Computed values

## V5Ir (Cmmm), at 4 GPa
PBEsol results
volume: 12.8 Å³/atom

## KCaNb2O6F (Imma)
HSE06 results
calculated band gap: 4.41 eV

## 2H-WTe2, N dopant on a Te site (N_{Te})
r²SCAN+rVV10 with HSE06 band edges results
transition level above valence band (0/-1): 0.47 eV
transition level below conduction band (0/-1): 0.77 eV

## BaScF5 (Immm)
r2SCAN results
elastic constant (C44): 5.2 GPa
elastic constant (C55): 2.5 GPa
elastic constant (C66): 34.2 GPa

## MgVO3 (Cmcm), (100) biaxial strain, ε_∥ = +2.4%, ε_⊥ = 0
LDA results
net magnetic moment: 0.20 μB/atom

## Ag2CdSiS3Te (Cm)
LDA results
mean electron effective mass: 0.13 m_e

## RbMgAsO4·6H2O (Pmn21)
r²SCAN+rVV10 results
remark: has imaginary modes; without LO-TO splitting
highest zone-center phonon frequency: 3548 cm-1

## MoNb3CrN5 (Imm2)
SevenNet-l3i5 (machine-learned potential) results
volume: 10.5 Å³/atom

## non-crystalline B–N–H (40 at.% B, 29 at.% N and 31 at.% H, mass density 2.009 g cm⁻³)
r²SCAN+rVV10 results
remark: a learned potential made the glass
harmonic heat capacity (500 K): 1.67 J/(g K)
harmonic heat capacity (600 K): 1.88 J/(g K)

## Cs2NaMnF6 (I4/mmm), 300 K
r²SCAN+U results
lattice thermal conductivity within one 100 nm grain (a): 1.2 W/(m K)
lattice thermal conductivity within one 100 nm grain (b): 1.2 W/(m K)
lattice thermal conductivity within one 100 nm grain (c): 1.4 W/(m K)

## film of ZrIr3 on Ga2AsP(001)
r²SCAN with HSE06 band edges results
remark: this method failed its lab check
electron barrier: 0.67 eV
hole barrier: 1.13 eV

## YAg2SbS4 (P2/m)
r2SCAN results
electrons per atom (filled shells, Ag 4d): 9.9
band centre from the valence band top (filled shells, Ag 4d): -3.70 eV
electrons per atom (filled shells, Y 4d): 1.8
electrons per atom (filled shells, Sb 5s): 1.9
band centre from the valence band top (filled shells, Sb 5s): -8.63 eV
electrons per atom (filled shells, Sb 5p): 2.3

## Mg5CdSe6 (Cm)
PET-OMat-S (machine-learned potential) results
formation energy: -1.15 eV/atom

## bilayer with Cu2WS4 on top of phosphorene
r²SCAN+rVV10 with HSE06 band edges results
electron barrier from the lower sheet into the upper: -0.0159 eV

## ZnNiO2(10-11) slab (R-3m), outermost layer a half-occupied layer of Zn, subsurface O
r²SCAN+U results
outer atoms move out from slab middle (Zn): -0.28 Å

## Ca4SbAsI2 (P2/m)
r²SCAN+rVV10 shifted to the HSE06 gap results
refractive index at long wavelengths: 2.46
electronic permittivity: 6.07
refractive index at 589 nm: 2.80
birefringence at long wavelengths: 0.041
birefringence at 589 nm: 0.147
onset of direct absorption at 1 per μm: 2.19 eV

## Zr4InC2Bi (P-6m2)
r2SCAN results
calculated band gap: 0.00 eV

## SnS2 (R-3m), self-trapped hole (STH)
r²SCAN+rVV10 results
remark: no self-trapped carrier was found
trapping energy: 0.00 eV

## Mn3Co4Ga (P4/mmm)
r2SCAN results
largest atomic moment: 3.07 μB
magnetisation: 1.54 T
size of the spin polarisation at Fermi level: 79 %
lead of parallel spins over the best other order: 24 meV per magnetic atom

## MnSi8As7S8 (P1)
HSE06 results
calculated band gap: 0.61 eV

## CaAlCl5 (C2/c)
r²SCAN+rVV10 shifted to the HSE06 gap results
refractive index at long wavelengths: 1.62
electronic permittivity: 2.64
refractive index at 589 nm: 1.64
birefringence at long wavelengths: 0.031
birefringence at 589 nm: 0.034
Abbe number: 47

## Ag2CrCO2F6 (P-1)
r2SCAN results
remark: the magnetic order is undecided
largest atomic moment: 1.71 μB
magnetisation: 0.13 T

## K3Mg2VF9 (P-3m1)
r²SCAN+SOC results
spin magnetisation: 0.18 T

## BiTlF6 (R-3)
PET-MAD-S 1.6 (machine-learned potential) results
elastic constant C44: 23.30 GPa
Poisson's ratio (Hill average): 0.255
longitudinal speed of sound in a polycrystal: 2.306 km/s
transverse speed of sound in a polycrystal: 1.322 km/s
elastic Debye temperature: 170.7 K

## NbAgGe2 (P4/nmm)
r2SCAN results
bulk modulus: 135 GPa

## AgCoO3 (P-1)
r²SCAN+U results
electrons per atom (filled shells, Ag 4d): 9.2
band centre from the valence band top (filled shells, Ag 4d): -4.20 eV
electrons per atom (filled shells, Co 3d): 7.1
band centre from the valence band top (filled shells, Co 3d): -2.47 eV
electrons per atom (filled shells, O 2p): 4.9
band centre from the valence band top (filled shells, O 2p): -3.52 eV

## Y3Ag2Al7 (C2/m), Zn dopant on an Al site (Zn_{Al}) (6-fold site), 1/21 substitution
GAM results
remark: doubtful: it includes the strain energy of another functional's geometry
substitution energy: 0.27 eV

## Nb2Se3 (C2/m)
r2SCAN results
elastic constant (C46): -30.3 GPa

## C13H18N2O7 (P1)
r²SCAN+rVV10 results
energy above hull: 207 meV/atom
cohesive energy: 4.71 eV/atom
density: 1.52 g/cm³

## CaAgAsO4 (I-4)
r2SCAN results
elastic constant C13: 48.11 GPa
elastic constant C33: 44.44 GPa
elastic constant C44: 4.82 GPa
Poisson's ratio (Hill average): 0.445
longitudinal speed of sound in a polycrystal: 3.870 km/s
transverse speed of sound in a polycrystal: 1.221 km/s

## TiNbC2 (R-3m)
r2SCAN results
shear modulus: 210 GPa
Young's modulus: 507 GPa
Poisson ratio: 0.21
density: 6.39 g/cm³
hydrostatic bulk modulus: 287 GPa
universal anisotropy index: 0.05

## K2PuCl4F2 (C2/m)
r²SCAN+rVV10 results
net magnetic moment: 0.44 μB/atom